{"compound": "amorphous CoCrBP (atomic ratio Co:Cr:B:P = 72:5:12:11)", "method": "r²SCAN", "remark": "a learned potential made the glass", "harmonic heat capacity (100 K) [J/(g K)]": 0.230, "harmonic heat capacity (150 K) [J/(g K)]": 0.326, "harmonic heat capacity (200 K) [J/(g K)]": 0.382, "harmonic heat capacity (250 K) [J/(g K)]": 0.417, "harmonic heat capacity (300 K) [J/(g K)]": 0.439, "harmonic heat capacity (400 K) [J/(g K)]": 0.464}
{"compound": "amorphous CoFeTiB (atomic ratio Co:Fe:Ti:B = 55:25:10:10)", "method": "r²SCAN", "remark": "a learned potential made the glass", "harmonic heat capacity (500 K) [J/(g K)]": 0.458, "harmonic heat capacity (600 K) [J/(g K)]": 0.464}
{"compound": "amorphous Sn26.7Zr4.7Ge2O66.7", "method": "r2SCAN+rVV10", "remark": "a learned potential made the glass", "harmonic heat capacity (100 K) [J/(g K)]": 0.158, "harmonic heat capacity (150 K) [J/(g K)]": 0.239, "harmonic heat capacity (200 K) [J/(g K)]": 0.304, "harmonic heat capacity (250 K) [J/(g K)]": 0.352, "harmonic heat capacity (300 K) [J/(g K)]": 0.388, "harmonic heat capacity (400 K) [J/(g K)]": 0.434}
{"compound": "amorphous Si32As24Se44", "method": "r2SCAN+rVV10", "remark": "a learned potential made the glass", "harmonic heat capacity (500 K) [J/(g K)]": 0.387, "harmonic heat capacity (600 K) [J/(g K)]": 0.392}
{"compound": "amorphous InGeSe (atomic ratio In:Ge:Se = 11:19:70)", "method": "r2SCAN+rVV10", "remark": "a learned potential made the glass", "harmonic heat capacity (500 K) [J/(g K)]": 0.299, "harmonic heat capacity (600 K) [J/(g K)]": 0.301}
{"compound": "amorphous GeSbTeSe (atomic ratio Ge:Sb:Te:Se = 22:20:33:25)", "method": "r2SCAN+rVV10", "remark": "a learned potential made the glass", "harmonic heat capacity (100 K) [J/(g K)]": 0.191, "harmonic heat capacity (150 K) [J/(g K)]": 0.216, "harmonic heat capacity (200 K) [J/(g K)]": 0.227, "harmonic heat capacity (250 K) [J/(g K)]": 0.233, "harmonic heat capacity (300 K) [J/(g K)]": 0.236, "harmonic heat capacity (400 K) [J/(g K)]": 0.239}
{"compound": "amorphous GeSe2", "method": "r2SCAN+rVV10", "remark": "a learned potential made the glass", "harmonic heat capacity (100 K) [J/(g K)]": 0.215, "harmonic heat capacity (150 K) [J/(g K)]": 0.261, "harmonic heat capacity (200 K) [J/(g K)]": 0.285, "harmonic heat capacity (250 K) [J/(g K)]": 0.298, "harmonic heat capacity (300 K) [J/(g K)]": 0.305, "harmonic heat capacity (400 K) [J/(g K)]": 0.313}
{"compound": "amorphous Al21.5Ca10.2P7.4O60.9", "method": "r2SCAN+rVV10", "remark": "a learned potential made the glass", "harmonic heat capacity (500 K) [J/(g K)]": 0.946, "harmonic heat capacity (600 K) [J/(g K)]": 0.995}
{"compound": "amorphous TeO2", "method": "r2SCAN+rVV10", "remark": "a learned potential made the glass", "harmonic heat capacity (100 K) [J/(g K)]": 0.186, "harmonic heat capacity (150 K) [J/(g K)]": 0.255, "harmonic heat capacity (200 K) [J/(g K)]": 0.306, "harmonic heat capacity (250 K) [J/(g K)]": 0.343, "harmonic heat capacity (300 K) [J/(g K)]": 0.370, "harmonic heat capacity (400 K) [J/(g K)]": 0.405}
{"compound": "amorphous Ga14.7Sn12In10.9O62.4", "method": "r2SCAN+rVV10", "remark": "a learned potential made the glass", "harmonic heat capacity (500 K) [J/(g K)]": 0.474, "harmonic heat capacity (600 K) [J/(g K)]": 0.490}
{"compound": "amorphous Ta22Ti7.7O70.3", "method": "r2SCAN+rVV10", "remark": "a learned potential made the glass", "harmonic heat capacity (500 K) [J/(g K)]": 0.401, "harmonic heat capacity (600 K) [J/(g K)]": 0.416}
{"compound": "amorphous Si33H28N28C11 at 2.725 g/cm³", "method": "r2SCAN+rVV10", "remark": "a learned potential made the glass", "harmonic heat capacity (100 K) [J/(g K)]": 0.184, "harmonic heat capacity (150 K) [J/(g K)]": 0.350, "harmonic heat capacity (200 K) [J/(g K)]": 0.510, "harmonic heat capacity (250 K) [J/(g K)]": 0.660, "harmonic heat capacity (300 K) [J/(g K)]": 0.791, "harmonic heat capacity (400 K) [J/(g K)]": 0.998}
{"compound": "amorphous NiSiB (atomic ratio Ni:Si:B = 80:2:18)", "method": "r²SCAN", "remark": "a learned potential made the glass", "harmonic heat capacity (100 K) [J/(g K)]": 0.231, "harmonic heat capacity (150 K) [J/(g K)]": 0.324, "harmonic heat capacity (200 K) [J/(g K)]": 0.379, "harmonic heat capacity (250 K) [J/(g K)]": 0.414, "harmonic heat capacity (300 K) [J/(g K)]": 0.437, "harmonic heat capacity (400 K) [J/(g K)]": 0.463}
{"compound": "amorphous W7N3", "method": "r²SCAN", "remark": "a learned potential made the glass", "harmonic heat capacity (500 K) [J/(g K)]": 0.175, "harmonic heat capacity (600 K) [J/(g K)]": 0.179}
{"compound": "amorphous Co75B20Ni5", "method": "r²SCAN", "remark": "a learned potential made the glass", "harmonic heat capacity (100 K) [J/(g K)]": 0.226, "harmonic heat capacity (150 K) [J/(g K)]": 0.321, "harmonic heat capacity (200 K) [J/(g K)]": 0.377, "harmonic heat capacity (250 K) [J/(g K)]": 0.413, "harmonic heat capacity (300 K) [J/(g K)]": 0.437, "harmonic heat capacity (400 K) [J/(g K)]": 0.464}
{"compound": "amorphous Si20.5B8Ti6.2O65.3", "method": "r2SCAN+rVV10", "remark": "a learned potential made the glass", "harmonic heat capacity (500 K) [J/(g K)]": 0.970, "harmonic heat capacity (600 K) [J/(g K)]": 1.03}
{"compound": "amorphous Nb18.2Hf10Te2.1O69.7", "method": "r2SCAN+rVV10", "remark": "a learned potential made the glass", "harmonic heat capacity (100 K) [J/(g K)]": 0.162, "harmonic heat capacity (150 K) [J/(g K)]": 0.241, "harmonic heat capacity (200 K) [J/(g K)]": 0.303, "harmonic heat capacity (250 K) [J/(g K)]": 0.348, "harmonic heat capacity (300 K) [J/(g K)]": 0.383, "harmonic heat capacity (400 K) [J/(g K)]": 0.427}
{"compound": "amorphous Hf54Sc25Zr21 oxide", "method": "r2SCAN+rVV10", "remark": "a learned potential made the glass", "harmonic heat capacity (100 K) [J/(g K)]": 0.137, "harmonic heat capacity (150 K) [J/(g K)]": 0.212, "harmonic heat capacity (200 K) [J/(g K)]": 0.271, "harmonic heat capacity (250 K) [J/(g K)]": 0.315, "harmonic heat capacity (300 K) [J/(g K)]": 0.347, "harmonic heat capacity (400 K) [J/(g K)]": 0.387}
{"compound": "amorphous FeWP (atomic ratio Fe:W:P = 75:7:18)", "method": "r²SCAN", "remark": "a learned potential made the glass", "harmonic heat capacity (500 K) [J/(g K)]": 0.399, "harmonic heat capacity (600 K) [J/(g K)]": 0.403}
{"compound": "amorphous Ga30As6Te64", "method": "r2SCAN+rVV10", "remark": "a learned potential made the glass", "harmonic heat capacity (100 K) [J/(g K)]": 0.180, "harmonic heat capacity (150 K) [J/(g K)]": 0.205, "harmonic heat capacity (200 K) [J/(g K)]": 0.216, "harmonic heat capacity (250 K) [J/(g K)]": 0.222, "harmonic heat capacity (300 K) [J/(g K)]": 0.225, "harmonic heat capacity (400 K) [J/(g K)]": 0.229}
{"compound": "amorphous Si33S67", "method": "r2SCAN+rVV10", "remark": "a learned potential made the glass", "harmonic heat capacity (100 K) [J/(g K)]": 0.330, "harmonic heat capacity (150 K) [J/(g K)]": 0.454, "harmonic heat capacity (200 K) [J/(g K)]": 0.547, "harmonic heat capacity (250 K) [J/(g K)]": 0.614, "harmonic heat capacity (300 K) [J/(g K)]": 0.660, "harmonic heat capacity (400 K) [J/(g K)]": 0.717}
{"compound": "amorphous Ta4Ni", "method": "r²SCAN", "remark": "a learned potential made the glass; some cells are partly ordered", "harmonic heat capacity (100 K) [J/(g K)]": 0.116, "harmonic heat capacity (150 K) [J/(g K)]": 0.137, "harmonic heat capacity (200 K) [J/(g K)]": 0.146, "harmonic heat capacity (250 K) [J/(g K)]": 0.150, "harmonic heat capacity (300 K) [J/(g K)]": 0.153, "harmonic heat capacity (400 K) [J/(g K)]": 0.156}
{"compound": "amorphous Nb93Si7 oxide", "method": "r2SCAN+rVV10", "remark": "a learned potential made the glass", "harmonic heat capacity (100 K) [J/(g K)]": 0.205, "harmonic heat capacity (150 K) [J/(g K)]": 0.308, "harmonic heat capacity (200 K) [J/(g K)]": 0.388, "harmonic heat capacity (250 K) [J/(g K)]": 0.448, "harmonic heat capacity (300 K) [J/(g K)]": 0.494, "harmonic heat capacity (400 K) [J/(g K)]": 0.555}
{"compound": "amorphous CoFeB (atomic ratio Co:Fe:B = 65:5:30)", "method": "r²SCAN", "remark": "a learned potential made the glass", "harmonic heat capacity (100 K) [J/(g K)]": 0.217, "harmonic heat capacity (150 K) [J/(g K)]": 0.322, "harmonic heat capacity (200 K) [J/(g K)]": 0.390, "harmonic heat capacity (250 K) [J/(g K)]": 0.436, "harmonic heat capacity (300 K) [J/(g K)]": 0.467, "harmonic heat capacity (400 K) [J/(g K)]": 0.504}
{"compound": "amorphous Zr19.3Hf14O66.7", "method": "r2SCAN+rVV10", "remark": "a learned potential made the glass", "harmonic heat capacity (500 K) [J/(g K)]": 0.419, "harmonic heat capacity (600 K) [J/(g K)]": 0.433}
{"compound": "amorphous Ga22.2Zn22.2O55.6", "method": "r2SCAN+rVV10", "remark": "a learned potential made the glass", "harmonic heat capacity (100 K) [J/(g K)]": 0.223, "harmonic heat capacity (150 K) [J/(g K)]": 0.321, "harmonic heat capacity (200 K) [J/(g K)]": 0.396, "harmonic heat capacity (250 K) [J/(g K)]": 0.452, "harmonic heat capacity (300 K) [J/(g K)]": 0.493, "harmonic heat capacity (400 K) [J/(g K)]": 0.546}
{"compound": "amorphous CaZrBP (atomic ratio Ca:Zr:B:P = 68:20:7:5)", "method": "r²SCAN", "remark": "a learned potential made the glass; the alloy has partly unmixed", "harmonic heat capacity (500 K) [J/(g K)]": 0.509, "harmonic heat capacity (600 K) [J/(g K)]": 0.513}
{"compound": "amorphous SiN0.538 (2.270 g/cc)", "method": "r2SCAN+rVV10", "remark": "a learned potential made the glass", "harmonic heat capacity (500 K) [J/(g K)]": 0.911, "harmonic heat capacity (600 K) [J/(g K)]": 0.955}
{"compound": "amorphous C:H (86 at.% C and 14 at.% H, 2.165 g/cc)", "method": "r2SCAN+rVV10", "remark": "a learned potential made the glass", "harmonic heat capacity (500 K) [J/(g K)]": 1.36, "harmonic heat capacity (600 K) [J/(g K)]": 1.55}
{"compound": "amorphous GeTeSe (atomic ratio Ge:Te:Se = 34:37:29)", "method": "r2SCAN+rVV10", "remark": "a learned potential made the glass", "harmonic heat capacity (500 K) [J/(g K)]": 0.259, "harmonic heat capacity (600 K) [J/(g K)]": 0.260}
{"compound": "amorphous Si–Ca–O–N (29 at.% Si, 13 at.% Ca, 31.9 at.% O and 26.1 at.% N)", "method": "r2SCAN+rVV10", "remark": "a learned potential made the glass", "harmonic heat capacity (100 K) [J/(g K)]": 0.245, "harmonic heat capacity (150 K) [J/(g K)]": 0.395, "harmonic heat capacity (200 K) [J/(g K)]": 0.520, "harmonic heat capacity (250 K) [J/(g K)]": 0.624, "harmonic heat capacity (300 K) [J/(g K)]": 0.709, "harmonic heat capacity (400 K) [J/(g K)]": 0.833}
{"compound": "amorphous Al23.9Hf13.4O62.7", "method": "r2SCAN+rVV10", "remark": "a learned potential made the glass", "harmonic heat capacity (100 K) [J/(g K)]": 0.143, "harmonic heat capacity (150 K) [J/(g K)]": 0.233, "harmonic heat capacity (200 K) [J/(g K)]": 0.312, "harmonic heat capacity (250 K) [J/(g K)]": 0.375, "harmonic heat capacity (300 K) [J/(g K)]": 0.424, "harmonic heat capacity (400 K) [J/(g K)]": 0.489}